Calculated properties

When Ca4P2BrCl (I-4, #82) is calculated with MACE-MPA-0 (machine-learned potential), the unit cell volume is 568.5 Å³, the number of formula units Z is 2 and the volume per atom is 35.53 Å³. We ran PET-OMat-S (machine-learned potential) on indium sulfide (In2S3) (R-3c, #167) and found that its cell volume (hexagonal axes, Z = 6) is 687.8 Å³ and its volume per atom is 22.93 Å³. When the Ag-Rh-Co-Al compound AgRh2CoAl4 (R-3m, #166) is calculated with DFT-PBEsol, the unit-cell volume (hexagonal axes) is 321.1 Å³, the number of atoms in the cell is 24 and the volume per atom is 13.38 Å³. We ran HSEsol on beryllium palladium sulfide (Be2PdS3) (P-4m2, #115) and found that its volume of the unit cell (Z = 2) is 185.0 Å³ and its volume per atom is 15.42 Å³. We ran PET-MAD-S 1.6 (machine-learned potential) on the K-Bi compound KBi2 (I4_1/amd, #141) (remark: doubtful: it relaxed to a cell whose proportions differ from the given one's by over 8%) and found that its unit cell volume is 430.7 Å³ and its number of formula units Z is 4. We ran DFT (r2SCAN) on Si-III and found that its unit cell volume (16 atoms) is 293.8 Å³ and its volume per atom is 18.36 Å³. When L10 MnPd is calculated with DFT-PBE (remark: not the ground state), the volume of the conventional unit cell (Z = 1) is 30.34 Å³. We ran DFT (r2SCAN) on niobium oxide (NbO2) (P2_1/c, #14) and found that its unit-cell volume is 130.2 Å³ and its number of atoms in the cell is 12. When USbS (P4/nmm, #129) is calculated with DFT-PBEsol, the cell volume (Z = 2) is 131.3 Å³. When rubidium copper magnesium sulfide (RbCuMgS2) (Cmme, #67) is calculated with TM, the unit cell volume is 462.5 Å³ and the number of formula units Z is 4. We ran DFT (r2SCAN) on the Li-Pt-Tl compound Li3PtTl (R3m, #160) and found that its unit cell volume (hexagonal axes, 15 atoms) is 243.9 Å³. We ran HSE06+D3 on niobium rhenium sulfide (NbReS4) (Pmma, #51) and found that its unit-cell volume is 204.4 Å³ and its number of formula units Z is 2.